## NaS7SiY3 in P6_3, No. 173
DFT-r2SCAN results
highest longitudinal-optic (LO) polar mode frequency: 567 1/cm

## AlGaInSb3 in Imm2, No. 44, (010) facet, AlGaInSb3-terminated, with AlGaInSb3 beneath, from the bulk band edges
DFT-HSE06 results
surface ionisation energy: 4.89 eV